DFT results

When InBSbAs (P3m1) is calculated with PET-OMat-S (machine-learned potential), the volume of the unit cell (4 atoms) is 94.72 Å³. When Sr₃MnTi₄O₁₂ (P4₂/nmc) is calculated with r²SCAN+U, the unit-cell volume is 463.2 Å³, the number of formula units Z is 2 and the volume per atom is 11.58 Å³. When Ba₂SrLa₃Ca₆ (I4mm) is calculated with PET-OMat-S (machine-learned potential), the conventional cell volume is 1083 Å³ and the number of formula units Z is 2. We ran DFT-r2SCAN on Nb₃MoO₈ (Cmmm) and found that its unit cell volume is 282.1 Å³, its number of formula units Z is 2 and its volume per atom is 11.75 Å³. When MnFe2 (Fmmm) is calculated with PET-OMat-S (machine-learned potential), the volume of the conventional unit cell is 134.8 Å³ and the number of formula units Z is 4. We ran DFT-r2SCAN on LaNiBi (P6₃/mmc) and found that its volume of the unit cell is 150.2 Å³, its number of formula units Z is 2 and its volume per atom is 25.03 Å³. When Rb₂KNaCu₂As₂ (Pm) is calculated with PET-OMat-S (machine-learned potential), the unit cell volume is 231.9 Å³ and the number of formula units Z is 1. We ran r²SCAN+SOC on CdInGaSe₂Te₂ (C2) and found that its cell volume is 440.8 Å³ and its number of formula units Z is 2. We ran r²SCAN+U on Ba2Cr2Ti4O13 (C2/m) and found that its unit cell volume is 528.8 Å³, its number of atoms in the cell is 42 and its volume per atom is 12.59 Å³. When Ba₄CaO₅ (I4/mmm) is calculated with DFT-PBE, the cell volume V is 416.6 Å³, the number of formula units Z is 2 and the volume per atom is 20.83 Å³. When PdPt3Ag2S6 (C2/m) is calculated with DFT-HSE06, the volume of the unit cell (Z = 2) is 457.0 Å³ and the volume per atom is 19.04 Å³. When Z phase (NbCrN) is calculated with OFR2, the cell volume V is 65.75 Å³ and the number of formula units Z is 2. When SbO₂F (Cc) is calculated with r²SCANh, the cell volume (16 atoms) is 198.6 Å³. When Bi₂Se₂BrCl (Pm) is calculated with SevenNet-l3i5+D3(BJ) (machine-learned potential), the conventional cell volume is 179.1 Å³ and the number of atoms in the cell is 6. When CaPbO₂ (Pmma) is calculated with DFT (LDA), the volume of the unit cell is 122.5 Å³, the number of formula units Z is 2 and the volume per atom is 15.31 Å³. We ran SevenNet-0 (machine-learned potential) on AgGeSeF (P4/nmm) and found that its unit-cell volume is 151.5 Å³ and its number of formula units Z is 2. When Ni₅PbGe (P4/mmm) is calculated with DFT-PBEsol, the conventional cell volume is 91.48 Å³ and the number of formula units Z is 1. When ZnWMoO6 (P42nm) is calculated with DFT-r2SCAN, the unit cell volume (18 atoms) is 196.6 Å³. We ran r²SCAN+rVV10 on PrSbTe (P4/nmm) and found that its unit-cell volume (Z = 2) is 181.4 Å³ and its volume per atom is 30.23 Å³. When Ga5AlN6 (Pmm2) is calculated with PET-OMat-S (machine-learned potential), the cell volume is 138.8 Å³, the number of atoms in the cell is 12 and the volume per atom is 11.56 Å³. We ran MACE-MPA-0 (machine-learned potential) on Mg₂ZnCd₂O₅ (Imm2) and found that its conventional cell volume (20 atoms) is 279.8 Å³. When Cs₂KYCl₆ (Fm3̄m) is calculated with DFT-PBEsol, the unit cell volume is 1362 Å³, the number of atoms in the cell is 40 and the volume per atom is 34.05 Å³. When Nb₅CoRu₅Pt (Imm2) is calculated with DFT-PBEsol, the unit cell volume (Z = 2) is 359.5 Å³ and the volume per atom is 14.98 Å³. We ran PET-OMat-S (machine-learned potential) on IrMoO₅ (Amm2) and found that its unit-cell volume (Z = 2) is 187.4 Å³. We ran r²SCAN+rVV10 on K₂CeCl₆ (C2/m) and found that its conventional cell volume (Z = 2) is 531.5 Å³ and its volume per atom is 29.53 Å³. When Zr₄GaN₃ (Pm3̄m) is calculated with MACE-MPA-0 (machine-learned potential), the volume of the unit cell is 114.3 Å³ and the number of formula units Z is 1. We ran r²SCAN+rVV10 on TlCaLaBr₆ (P3̄1c) and found that its unit cell volume (18 atoms) is 671.4 Å³ and its volume per atom is 37.30 Å³. We ran DFT-HSE06 on RuPtO₄ (Cmmm) and found that its unit cell volume is 125.6 Å³ and its number of formula units Z is 2. When Au₄Ca₄Bi₃Sb (P4̄3m) is calculated with DFT-HSE06, the volume of the unit cell is 324.9 Å³ and the number of atoms in the cell is 12. We ran MACE-MPA-0 (machine-learned potential) on Pb₂ZrSnO₆ (P4mm) and found that its unit-cell volume is 147.1 Å³ and its number of formula units Z is 1. We ran DFT-r2SCAN on GeVO2 (R-3m) and found that its cell volume (hexagonal axes, 12 atoms) is 142.7 Å³. We ran DFT-r2SCAN on NaMg(CN2)(N3) (P21/m) and found that its cell volume is 192.3 Å³ and its number of formula units Z is 2.